Q: What does DFT (r2SCAN) give for amorphous Mo67Si33 (remark: a learned potential made the glass; some cells are partly ordered)?
A: The constant-volume specific heat (harmonic approximation, 100 K) is 0.171 J/g·K, the constant-volume specific heat (harmonic approximation, 150 K) is 0.234 J/g·K, the constant-volume specific heat (harmonic approximation, 200 K) is 0.270 J/g·K, the constant-volume specific heat (harmonic approximation, 250 K) is 0.291 J/g·K, the constant-volume specific heat (harmonic approximation, 300 K) is 0.304 J/g·K and the constant-volume specific heat (harmonic approximation, 400 K) is 0.318 J/g·K.

Q: What does r2SCAN+rVV10 give for S₀.₈₅Ge₀.₁₅ glass (remark: a learned potential made the glass)?
A: The constant-volume specific heat (harmonic approximation, 500 K) is 0.621 J/g·K and the constant-volume specific heat (harmonic approximation, 600 K) is 0.630 J/g·K.

Q: What does r2SCAN+rVV10 give for amorphous 69.8ZnO–26GeO2–4.2In2O3 (mol%) (remark: a learned potential made the glass)?
A: The constant-volume specific heat (harmonic approximation, 100 K) is 0.227 J/g·K, the constant-volume specific heat (harmonic approximation, 150 K) is 0.320 J/g·K, the constant-volume specific heat (harmonic approximation, 200 K) is 0.390 J/g·K, the constant-volume specific heat (harmonic approximation, 250 K) is 0.442 J/g·K, the constant-volume specific heat (harmonic approximation, 300 K) is 0.480 J/g·K and the constant-volume specific heat (harmonic approximation, 400 K) is 0.530 J/g·K.

Q: What does DFT (r2SCAN) give for cobalt-iron-boron glass (60 at.% Co, 20 at.% Fe and 20 at.% B) (remark: a learned potential made the glass)?
A: The constant-volume specific heat (harmonic approximation, 100 K) is 0.226 J/g·K, the constant-volume specific heat (harmonic approximation, 150 K) is 0.323 J/g·K, the constant-volume specific heat (harmonic approximation, 200 K) is 0.382 J/g·K, the constant-volume specific heat (harmonic approximation, 250 K) is 0.418 J/g·K, the constant-volume specific heat (harmonic approximation, 300 K) is 0.442 J/g·K and the constant-volume specific heat (harmonic approximation, 400 K) is 0.470 J/g·K.

Q: What does r2SCAN+rVV10 give for amorphous Hf59Al34Ti7 oxide (remark: a learned potential made the glass)?
A: The constant-volume specific heat (harmonic approximation, 500 K) is 0.419 J/g·K and the constant-volume specific heat (harmonic approximation, 600 K) is 0.436 J/g·K.

Task: estimate the r2SCAN+rVV10 result for Se₀.₅₁Te₀.₃₆Ge₀.₁₃ glass (remark: a learned potential made the glass).
Answer: constant-volume specific heat (harmonic approximation, 500 K) 0.257 J/g·K and constant-volume specific heat (harmonic approximation, 600 K) 0.258 J/g·K

Q: What does r2SCAN+rVV10 give for indium tin oxide glass (Sn/(In+Sn) = 0.34) (remark: a learned potential made the glass)?
A: The constant-volume specific heat (harmonic approximation, 100 K) is 0.162 J/g·K, the constant-volume specific heat (harmonic approximation, 150 K) is 0.236 J/g·K, the constant-volume specific heat (harmonic approximation, 200 K) is 0.292 J/g·K, the constant-volume specific heat (harmonic approximation, 250 K) is 0.334 J/g·K, the constant-volume specific heat (harmonic approximation, 300 K) is 0.364 J/g·K and the constant-volume specific heat (harmonic approximation, 400 K) is 0.401 J/g·K.

Q: What does r2SCAN+rVV10 give for silicon calcium boron aluminum oxynitride glass (Si₀.₄₁Ca₀.₂₅B₀.₁₉Al₀.₁₅O₁.₃₅₄N₀.₁₅) (remark: a learned potential made the glass)?
A: The constant-volume specific heat (harmonic approximation, 500 K) is 0.971 J/g·K and the constant-volume specific heat (harmonic approximation, 600 K) is 1.03 J/g·K.

Q: What does r2SCAN+rVV10 give for S₀.₅As₀.₃₂Ge₀.₁₈ glass (remark: a learned potential made the glass)?
A: The constant-volume specific heat (harmonic approximation, 500 K) is 0.452 J/g·K and the constant-volume specific heat (harmonic approximation, 600 K) is 0.457 J/g·K.

Q: What does r2SCAN+rVV10 give for amorphous Sn58In24Ga18 oxide (remark: a learned potential made the glass)?
A: The constant-volume specific heat (harmonic approximation, 500 K) is 0.452 J/g·K and the constant-volume specific heat (harmonic approximation, 600 K) is 0.467 J/g·K.

Task: estimate the r2SCAN+rVV10 result for Hf₀.₇₆Y₀.₁₈La₀.₀₆Ox glass (remark: a learned potential made the glass).
Answer: constant-volume specific heat (harmonic approximation, 500 K) 0.340 J/g·K and constant-volume specific heat (harmonic approximation, 600 K) 0.350 J/g·K

Q: What does r2SCAN+rVV10 give for amorphous Ge50Sb5Se27Te18 (remark: a learned potential made the glass)?
A: The constant-volume specific heat (harmonic approximation, 500 K) is 0.283 J/g·K and the constant-volume specific heat (harmonic approximation, 600 K) is 0.285 J/g·K.